DFT results

## Mo2O3 (space group R-3c, rhombohedral), +1.5% axial strain along [11-20] at fixed cross-section
DFT-r2SCAN results
softest optical mode frequency at q = 0 (negative if unstable): 232.7 1/cm